Calculated properties

Nb3MoS8 (niobium molybdenum sulfide) (space group Pmm2) by vdW-DF-C09 → volume of the unit cell (12 atoms) 221.8 Å³
Ni2WTaHf2Si6 (space group Cm) by GGA-PBEsol → cell volume (Z = 2) 353.3 Å³
SnGe2C3Si2 (space group P1) by GGA-PBEsol → cell volume V 114.3 Å³, number of formula units Z 1
Hf7Sn8TaF48 (hafnium tin tantalum fluoride) (space group I4/mmm) by r²SCAN0 → unit cell volume 2683 Å³, number of formula units Z 2
NbF5 (space group C2/m) by PBE+D3 → unit cell volume 739.2 Å³, number of formula units Z 8
KH (space group Fm-3m) by GGA-PBEsol → unit-cell volume 176.0 Å³, number of formula units Z 4
BaSi (barium silicide) (space group Cmcm) by PW91 → unit cell volume 252.4 Å³, number of formula units Z 4, volume per atom 31.55 Å³
2H-SiC (space group P63mc) by GFN1-xTB (tight binding) → volume of the conventional unit cell 45.27 Å³, number of atoms in the cell 4